Computed values

compound & space group & method & log moment slope with log volume & hydrostatic bulk modulus [GPa] \\
\hline
Ga4Mg4La5 & I4/m & DFT (r2SCAN) & 1.90 & 47.8 \\